compound; space group; method; result
Gd2Te5; Cmcm; r²SCAN+rVV10; "exfoliation energy 23.0 meV/Å²; exfoliation energy without the dispersion term 5.09 meV/Å²"
Hf(SeO4)2; P-3m1; r²SCAN+rVV10; "exfoliation energy 32.8 meV/Å²; exfoliation energy 78 meV/atom; layer ionisation energy 9.58 eV; layer electron affinity 4.89 eV"
HfMo2O8; P-3m1; r²SCAN+rVV10; "exfoliation energy 30.0 meV/Å²; exfoliation energy 82 meV/atom; layer ionisation energy 9.18 eV"
AsP5; Cm; r²SCAN+rVV10; "exfoliation energy 23.9 meV/Å²; exfoliation energy 93 meV/atom; layer step in vacuum level 0.26 eV; layer thickness between outermost nuclei 3.00 Å; layer spacing in the crystal 5.32 Å"
CuMgTeSe3O10; P1; r²SCAN+rVV10; "exfoliation energy 33.6 meV/Å²; exfoliation energy without the dispersion term 17.3 meV/Å²"
InSb3Te6; R-3m; r²SCAN+rVV10; exfoliation energy 20.2 meV/Å²
InBr2Cl; C2; r²SCAN+rVV10; "exfoliation energy 11.2 meV/Å²; exfoliation energy 53 meV/atom; layer ionisation energy 7.79 eV; layer electron affinity 3.98 eV"
CoPdSe4; P2/m; r²SCAN+rVV10; "exfoliation energy 38.5 meV/Å²; exfoliation energy 147 meV/atom; exfoliation energy without relaxing the layer 49.7 meV/Å²; layer states at Fermi level 0.39 per eV per atom; layer work function 5.72 eV"
Ga2Nb3S6; R32; r²SCAN+rVV10; "exfoliation energy 22.9 meV/Å²; exfoliation energy 60 meV/atom; layer states at Fermi level 0.24 per eV per atom; layer work function 4.76 eV; layer thickness between outermost nuclei 6.59 Å"
HfSeS; P3m1; r²SCAN+D4; "exfoliation energy 13.5 meV/Å²; depth of a free layer's highest filled level below the vacuum's 6.126 eV; net moment of a free layer 0 μB per nm²; calculated excess of a free layer's least direct gap over its band gap 0.77 eV; calculated excess of a free layer's band gap over the crystal's 0.13 eV"
indium arsenide; P4/nmm; r²SCAN+rVV10; "exfoliation energy 32.3 meV/Å²; exfoliation energy without the dispersion term 15.67 meV/Å²"
Sr2N; R-3m; r²SCAN+rVV10; "exfoliation energy 62.5 meV/Å²; exfoliation energy 263 meV/atom; layer states at Fermi level 0.53 per eV per atom; layer work function 3.57 eV; layer thickness between outermost nuclei 2.73 Å"
MnFeTe4; P2/m; r²SCAN+rVV10; "exfoliation energy 25.6 meV/Å²; exfoliation energy 112 meV/atom; layer states at Fermi level 0.53 per eV per atom; layer work function 4.80 eV; layer net moment 5.07 μB per formula unit"
SbS2; C2/m; r²SCAN+rVV10; "exfoliation energy 30.3 meV/Å²; exfoliation energy 136 meV/atom; layer ionisation energy 5.02 eV"
Ta4Pd3Te16; C2/m; r²SCAN+rVV10; "exfoliation energy 23.4 meV/Å²; exfoliation energy 96 meV/atom; layer states at Fermi level 0.46 per eV per atom; layer work function 4.80 eV; layer thickness between outermost nuclei 4.24 Å"